First-principles data

Within GFN1-xTB (tight binding), SnSi$_{2}$ in Imm2 is found to have a volume of the unit cell of 300.1 Å³ and a number of formula units Z of 4.

Within PBE, A-type Y2O3 in P-3m1 is found to have a cell volume (5 atoms) of 68.71 Å³ and a volume per atom of 13.74 Å³.